Task: estimate the r²SCAN result for MnCo2Sn3 in Cmmm (-1% biaxial strain in the (100) plane).
Answer: maximum first-shell bond length around tin 3.189 Å and perpendicular strain ε⊥ along the (100) normal 0.754 %